At the r2SCAN+rVV10 shifted to the HSE06 gap level, C2H11N2O4P (space group P21/c) shows a n (λ = 589 nm, E at 6° to a) of 1.54, a RI at 589 nm (close to the ab-plane normal) of 1.55 and a RI at 589 nm (along b) of 1.56. At the r2SCAN+rVV10 shifted to the HSE06 gap level, C36H30Cl4O2P2Ti (space group P-1) shows a n(589 nm) at 55° from c of 1.80, a n (λ = 589 nm, E at 26° to a) of 1.88 and an index of refraction at 589 nm along a principal axis tilted 36° from b of 1.91. According to r2SCAN+rVV10 shifted to the HSE06 gap, MnSbS2Br (space group C2/m) has a n(589 nm) at 29° from c of 2.81, a n (λ = 589 nm, E at 31° to a) of 3.22 and a principal refractive index at 589 nm approximately along b* of 3.27. At the r2SCAN+rVV10 shifted to the HSE06 gap level, CsBSe3 (space group Cc) shows a n (λ = 589 nm, E at 3° to a) of 2.14, a RI at 589 nm (along b) of 2.21 and a RI at 589 nm (close to the ab-plane normal) of 2.64. At the r2SCAN+rVV10 shifted to the HSE06 gap level, CsCd2Zn2As3 (space group P4mm) shows a n(E ⊥ c) at 589 nm of 3.94 and a refractive index n_c at 589 nm of 3.78. According to r2SCAN shifted to the HSE06 gap, Eu3Gd(PO4)4 (space group Cm) has a RI at 589 nm (along b) of 1.79, a n(589 nm) at 41° from c of 1.80 and a n (λ = 589 nm, E at 49° to a) of 1.91. At the r2SCAN+U shifted to the HSE06 gap level, LiMgWF6 (space group P-31c) shows a n(E ⊥ c) at 589 nm of 1.56 and a refractive index n_c at 589 nm of 1.54. According to r2SCAN+rVV10 shifted to the HSE06 gap, RbTlAl2Cl8 (space group R-3) has a n(E ⊥ c) at 589 nm of 1.72 and a refractive index n_c at 589 nm of 1.71.